r2SCAN gives Mg3IrIn3Ge2 (space group No. 189) (remark: metallic, and in good metals electrons carry most of the heat) a B/G ratio of 2.95, a longitudinal acoustic velocity of 3.91 km s⁻¹, a shear wave velocity of 1.89 km s⁻¹, a mean sound speed of 2.13 km s⁻¹, a Θ_D of 232 K and a minimum lattice thermal conductivity of 0.57 W/m-K.

r2SCAN gives AuIn2Ga (space group R3m) (remark: metallic, and in good metals electrons carry most of the heat) a B/G ratio of 5.93, a longitudinal acoustic velocity of 2.81 km s⁻¹, a shear wave velocity of 1.04 km s⁻¹, a mean sound speed of 1.18 km s⁻¹, a Θ_D of 123 K and a minimum lattice thermal conductivity of 0.33 W/m-K.

r2SCAN+rVV10 gives MoTeSe (space group P-6m2) a B/G ratio of 1.38, a longitudinal acoustic velocity of 3.48 km s⁻¹, a shear wave velocity of 2.11 km s⁻¹, a mean sound speed of 2.34 km s⁻¹, a Θ_D of 244 K and a minimum lattice thermal conductivity of 0.53 W/m-K.

r2SCAN predicts that Mg2In6Sn (space group No. 2) (remark: metallic, and in good metals electrons carry most of the heat) has a B/G ratio of 3.93, a longitudinal acoustic velocity of 3.06 km s⁻¹, a shear wave velocity of 1.33 km s⁻¹, a mean sound speed of 1.51 km s⁻¹, a Θ_D of 153 K and a minimum lattice thermal conductivity of 0.37 W/m-K.

r2SCAN+rVV10 gives C2H5NaO6P2Zn (space group P21/c) a B/G ratio of 1.67, a longitudinal acoustic velocity of 5.04 km s⁻¹, a shear wave velocity of 2.91 km s⁻¹, a mean sound speed of 3.23 km s⁻¹, a Θ_D of 439 K and a minimum lattice thermal conductivity of 1.3 W/m-K.

r2SCAN+rVV10 gives AgSeS2O8 (space group No. 12) a B/G ratio of 2.15, a longitudinal acoustic velocity of 3.70 km s⁻¹, a shear wave velocity of 1.98 km s⁻¹, a mean sound speed of 2.21 km s⁻¹, a Θ_D of 277 K and a minimum lattice thermal conductivity of 0.75 W/m-K.

r2SCAN predicts that AgPt2O6 (space group No. 162) (remark: metallic, and in good metals electrons carry most of the heat) has a B/G ratio of 3.88, a longitudinal acoustic velocity of 4.20 km s⁻¹, a shear wave velocity of 1.84 km s⁻¹, a mean sound speed of 2.08 km s⁻¹, a Θ_D of 272 K and a minimum lattice thermal conductivity of 0.85 W/m-K.

r2SCAN+U predicts that LiMnVF6 (space group No. 102) has a B/G ratio of 2.66, a longitudinal acoustic velocity of 5.62 km s⁻¹, a shear wave velocity of 2.81 km s⁻¹, a mean sound speed of 3.16 km s⁻¹, a Θ_D of 415 K and a minimum lattice thermal conductivity of 1.2 W/m-K.

r2SCAN predicts that Na5LuMo4O16 (space group No. 88) has a B/G ratio of 2.34, a longitudinal acoustic velocity of 4.61 km s⁻¹, a shear wave velocity of 2.40 km s⁻¹, a mean sound speed of 2.69 km s⁻¹, a Θ_D of 333 K and a minimum lattice thermal conductivity of 0.91 W/m-K.

r2SCAN predicts that Gd2W3O12 (gadolinium tungstate) (space group No. 60) has a B/G ratio of 2.22, a longitudinal acoustic velocity of 3.37 km s⁻¹, a shear wave velocity of 1.79 km s⁻¹, a mean sound speed of 2.00 km s⁻¹, a Θ_D of 213 K and a minimum lattice thermal conductivity of 0.50 W/m-K.

r2SCAN predicts that SrAg3Zn2 (space group No. 63) (remark: metallic, and in good metals electrons carry most of the heat) has a B/G ratio of 3.04, a longitudinal acoustic velocity of 3.47 km s⁻¹, a shear wave velocity of 1.66 km s⁻¹, a mean sound speed of 1.86 km s⁻¹, a Θ_D of 201 K and a minimum lattice thermal conductivity of 0.50 W/m-K.

r2SCAN predicts that NiAl (nickel monoaluminide) (space group No. 12) (remark: metallic, and in good metals electrons carry most of the heat) has a B/G ratio of 2.07, a longitudinal acoustic velocity of 6.83 km s⁻¹, a shear wave velocity of 3.70 km s⁻¹, a mean sound speed of 4.13 km s⁻¹, a Θ_D of 538 K and a minimum lattice thermal conductivity of 1.5 W/m-K.

r2SCAN gives TiPd3In (space group No. 15) (remark: metallic, and in good metals electrons carry most of the heat) a B/G ratio of 3.33, a longitudinal acoustic velocity of 4.76 km s⁻¹, a shear wave velocity of 2.20 km s⁻¹, a mean sound speed of 2.48 km s⁻¹, a Θ_D of 294 K and a minimum lattice thermal conductivity of 0.81 W/m-K.

r2SCAN+U gives LiFe(AsO4)(OH) (space group P-1) a B/G ratio of 1.64, a longitudinal acoustic velocity of 6.21 km s⁻¹, a shear wave velocity of 3.60 km s⁻¹, a mean sound speed of 4.00 km s⁻¹, a Θ_D of 545 K and a minimum lattice thermal conductivity of 1.6 W/m-K.

r2SCAN predicts that ScRhB4 (space group No. 65) (remark: metallic, and in good metals electrons carry most of the heat) has a B/G ratio of 1.50, a longitudinal acoustic velocity of 8.91 km s⁻¹, a shear wave velocity of 5.30 km s⁻¹, a mean sound speed of 5.87 km s⁻¹, a Θ_D of 826 K and a minimum lattice thermal conductivity of 2.4 W/m-K.

r2SCAN predicts that Nb2V3Si4 (space group No. 14) (remark: metallic, and in good metals electrons carry most of the heat) has a B/G ratio of 1.80, a longitudinal acoustic velocity of 7.63 km s⁻¹, a shear wave velocity of 4.31 km s⁻¹, a mean sound speed of 4.80 km s⁻¹, a Θ_D of 593 K and a minimum lattice thermal conductivity of 1.6 W/m-K.

r2SCAN predicts that La3Ir7Ga2 (space group No. 166) (remark: metallic, and in good metals electrons carry most of the heat) has a B/G ratio of 2.52, a longitudinal acoustic velocity of 4.45 km s⁻¹, a shear wave velocity of 2.27 km s⁻¹, a mean sound speed of 2.54 km s⁻¹, a Θ_D of 287 K and a minimum lattice thermal conductivity of 0.72 W/m-K.

r2SCAN predicts that Sc4IrCu2Ga (space group No. 166) (remark: metallic, and in good metals electrons carry most of the heat) has a B/G ratio of 2.16, a longitudinal acoustic velocity of 5.09 km s⁻¹, a shear wave velocity of 2.72 km s⁻¹, a mean sound speed of 3.04 km s⁻¹, a Θ_D of 350 K and a minimum lattice thermal conductivity of 0.88 W/m-K.

r2SCAN+rVV10 predicts that RbAsSe2 (space group No. 15) has a B/G ratio of 2.58, a longitudinal acoustic velocity of 2.45 km s⁻¹, a shear wave velocity of 1.24 km s⁻¹, a mean sound speed of 1.39 km s⁻¹, a Θ_D of 129 K and a minimum lattice thermal conductivity of 0.27 W/m-K.

r2SCAN gives Ta3Nb2W4 (space group No. 12) (remark: metallic, and in good metals electrons carry most of the heat) a B/G ratio of 3.32, a longitudinal acoustic velocity of 4.61 km s⁻¹, a shear wave velocity of 2.13 km s⁻¹, a mean sound speed of 2.40 km s⁻¹, a Θ_D of 279 K and a minimum lattice thermal conductivity of 0.75 W/m-K.

r2SCAN gives Sc3TiFe8 (space group R3m) (remark: metallic, and in good metals electrons carry most of the heat) a B/G ratio of 1.71, a longitudinal acoustic velocity of 6.29 km s⁻¹, a shear wave velocity of 3.60 km s⁻¹, a mean sound speed of 4.00 km s⁻¹, a Θ_D of 492 K and a minimum lattice thermal conductivity of 1.3 W/m-K.

r2SCAN predicts that LaCu4Si2 (space group No. 65) (remark: metallic, and in good metals electrons carry most of the heat) has a B/G ratio of 1.79, a longitudinal acoustic velocity of 5.48 km s⁻¹, a shear wave velocity of 3.10 km s⁻¹, a mean sound speed of 3.45 km s⁻¹, a Θ_D of 412 K and a minimum lattice thermal conductivity of 1.0 W/m-K.

r2SCAN+U gives MnPtCr2O8 (space group No. 65) (remark: metallic, and in good metals electrons carry most of the heat) a B/G ratio of 2.33, a longitudinal acoustic velocity of 7.48 km s⁻¹, a shear wave velocity of 3.91 km s⁻¹, a mean sound speed of 4.37 km s⁻¹, a Θ_D of 608 K and a minimum lattice thermal conductivity of 1.9 W/m-K.

r2SCAN+rVV10 gives Sr2IrCu (space group R3m) (remark: metallic, and in good metals electrons carry most of the heat) a B/G ratio of 2.42, a longitudinal acoustic velocity of 2.91 km s⁻¹, a shear wave velocity of 1.50 km s⁻¹, a mean sound speed of 1.68 km s⁻¹, a Θ_D of 161 K and a minimum lattice thermal conductivity of 0.34 W/m-K.

r2SCAN+rVV10 predicts that CaLa2Sb2 (space group No. 127) (remark: metallic, and in good metals electrons carry most of the heat) has a B/G ratio of 1.53, a longitudinal acoustic velocity of 4.19 km s⁻¹, a shear wave velocity of 2.48 km s⁻¹, a mean sound speed of 2.74 km s⁻¹, a Θ_D of 257 K and a minimum lattice thermal conductivity of 0.50 W/m-K.

r2SCAN predicts that MgIr4Al3 (space group No. 123) (remark: metallic, and in good metals electrons carry most of the heat) has a B/G ratio of 1.67, a longitudinal acoustic velocity of 5.56 km s⁻¹, a shear wave velocity of 3.21 km s⁻¹, a mean sound speed of 3.56 km s⁻¹, a Θ_D of 444 K and a minimum lattice thermal conductivity of 1.2 W/m-K.

r2SCAN predicts that Co4Ir5 (space group No. 139) (remark: metallic, and in good metals electrons carry most of the heat) has a B/G ratio of 1.91, a longitudinal acoustic velocity of 5.11 km s⁻¹, a shear wave velocity of 2.84 km s⁻¹, a mean sound speed of 3.16 km s⁻¹, a Θ_D of 401 K and a minimum lattice thermal conductivity of 1.1 W/m-K.

r2SCAN predicts that LaPt2CuZn (space group No. 119) (remark: metallic, and in good metals electrons carry most of the heat) has a B/G ratio of 5.23, a longitudinal acoustic velocity of 3.63 km s⁻¹, a shear wave velocity of 1.42 km s⁻¹, a mean sound speed of 1.61 km s⁻¹, a Θ_D of 180 K and a minimum lattice thermal conductivity of 0.51 W/m-K.

r2SCAN+rVV10 predicts that CaPdBi2 (space group No. 63) (remark: metallic, and in good metals electrons carry most of the heat) has a B/G ratio of 4.26, a longitudinal acoustic velocity of 3.07 km s⁻¹, a shear wave velocity of 1.30 km s⁻¹, a mean sound speed of 1.47 km s⁻¹, a Θ_D of 148 K and a minimum lattice thermal conductivity of 0.36 W/m-K.

r2SCAN+rVV10 predicts that BaMg2MnSe4 (space group Cmcm) has a B/G ratio of 2.48, a longitudinal acoustic velocity of 4.12 km s⁻¹, a shear wave velocity of 2.11 km s⁻¹, a mean sound speed of 2.37 km s⁻¹, a Θ_D of 243 K and a minimum lattice thermal conductivity of 0.55 W/m-K.

r2SCAN+rVV10 gives Sn2BiSb2 (space group No. 166) (remark: metallic, and in good metals electrons carry most of the heat) a B/G ratio of 2.20, a longitudinal acoustic velocity of 3.42 km s⁻¹, a shear wave velocity of 1.82 km s⁻¹, a mean sound speed of 2.03 km s⁻¹, a Θ_D of 195 K and a minimum lattice thermal conductivity of 0.41 W/m-K.

r2SCAN+rVV10 predicts that Sr2CaSnTe4 (space group No. 10) has a B/G ratio of 1.65, a longitudinal acoustic velocity of 3.77 km s⁻¹, a shear wave velocity of 2.18 km s⁻¹, a mean sound speed of 2.42 km s⁻¹, a Θ_D of 221 K and a minimum lattice thermal conductivity of 0.43 W/m-K.